compound	space group	system	theory	result
Cu3Au-type ZrIr3	-	-	DFT (PBEsol)	near-Fermi-level density of states (DOS, window half-width ≈ 0.2 eV) 0.672 states/eV per atom; average Fermi velocity 5.246 10⁵ m/s; G_VRH 167.1 GPa; modulus of elasticity (Hill average) 422.4 GPa; second-order elastic constant C11 445.3 GPa; second-order elastic constant C12 225.1 GPa
PtNiSi2	Pmc2_1, #26	(010) slab, 11.6 Å film	DFT (PBEsol)	near-Fermi-level density of states (DOS, window half-width ≈ 0.2 eV) 0.489 states/eV per atom
Hf2TiN3	P-3m1, #164	on the lattice of Hf2TiC3	DFT (PBE)	near-Fermi-level density of states (DOS, window half-width ≈ 0.2 eV) 0.361 states/eV per atom
theta-TaN	P-6m2	+2.25% uniaxial strain along [1-100], other dimensions held	AM05+SOC	near-Fermi-level density of states (DOS, window half-width ≈ 0.2 eV) 0.026 states/eV per atom